* BaZnMnTe3 (Cmcm), at T = 300 K: r2SCAN+rVV10 lattice thermal conductivity κL of an individual 100 nm crystallite along the a axis 1.2 W/m·K, intragranular κ_lat along the b axis (grain size 100 nm) 0.55 W/m·K, c-axis κph within one 100 nm crystallite 0.50 W/m·K
* CaBi3 (Pm-3m): r2SCAN+rVV10 volume per atom 30.1 Å^3/atom
* HfTi2Te6 (P-31m), -2% biaxial strain in the (0001) plane: r2SCAN+D3(BJ) lowest optical phonon frequency at Γ (imaginary shown as negative) 71.42 cm-1
* BiInS (C2/m): GW (G0W0 from r2SCAN) calculated lowest direct bandgap 1.12 eV, quasiparticle renormalization factor Z at the VBM 0.77, Z_CBM 0.78, calculated band gap with SOC 0.65 eV, calculated spin-orbit-corrected direct band-gap energy 0.65 eV
* La2CuSbS5 (Ima2): r2SCAN (remark: signs depend on the cell's orientation) piezoelectric matrix element d15 (strain-charge form) 27.0 pC/N, piezoelectric matrix element d24 (strain-charge form) 24.3 pC/N, piezoelectric matrix element d31 (strain-charge form) -8.4 pC/N, piezoelectric matrix element d32 (strain-charge form) 2.3 pC/N, piezoelectric matrix element d33 (strain-charge form) 21.4 pC/N
* Y5PdSe4 (C2/m): r2SCAN bulk modulus B 74 GPa
* CsMnIO6 (P21/m): r2SCAN+U volume per atom 14.1 Å^3/atom
* Sc2Au17 (R-3m): r2SCAN Fermi-level density of states g(EF) in the presence of SOC 0.40 per eV per atom